r2SCAN gives L21 CoFe₂Si a total spin moment of 6.5 μB per formula unit.
r2SCAN predicts that Na3MgH5 (space group P4/mbm) has a total spin moment of 0.00 μB per formula unit.
HSE06 predicts that NiMg₂O₃ (space group P-3m1, trigonal) has a total spin moment of 2.00 μB per formula unit.
r2SCAN gives infinite-layer NiLaO₂ a total spin moment of 0.00 μB per formula unit.
optB86b-vdW predicts that Sn₂Os₂Pu (space group I4/mmm, tetragonal) (remark: another spin order may be lower) has a total spin moment of 5.21 μB per formula unit.
r²SCANh gives Nb₅Ba₃O₁₄N (space group P4bm, tetragonal) a total spin moment of 0.00 μB per formula unit.
r2SCAN gives ZnRh₅Zr₂B₂ (space group P4/mbm, tetragonal) a total spin moment of 0.00 μB per formula unit.
HSE06 predicts that CuGe2P3 (space group Cc) has a total spin moment of 0.00 μB per formula unit.